DFT results

IrMg3O6 (space group No. 148), -2% biaxial strain in the (0001) plane; GGA-PBEsol; cell volume per atom 10.6 Å^3/atom